DFT results

La3PdN [Pnma, no. 62] by DFT-r2SCAN => elastic constant C44 14.9 GPa, elastic constant C55 22.9 GPa, elastic constant C66 22.0 GPa
Zn2Al3CrO8 [R-3m] by r2SCAN+U => elastic constant C11 362 GPa, elastic constant C12 131 GPa, elastic constant C13 122 GPa, elastic constant C33 405 GPa, elastic constant C44 90.8 GPa, elastic constant C14 31.6 GPa
Ca4CrN4 [P-1, no. 2] by DFT-r2SCAN => elastic constant C24 12.9 GPa, elastic constant C25 17.7 GPa, elastic constant C26 2.6 GPa, elastic constant C34 -10.1 GPa, elastic constant C35 -8.6 GPa, elastic constant C36 -2.9 GPa
Ba2Ca2BiSbN [I4mm, no. 107] by r2SCAN+rVV10 => elastic constant C11 78.1 GPa, elastic constant C12 30.5 GPa, elastic constant C13 22.5 GPa, elastic constant C33 66.3 GPa, elastic constant C44 13.9 GPa, elastic constant C66 42.6 GPa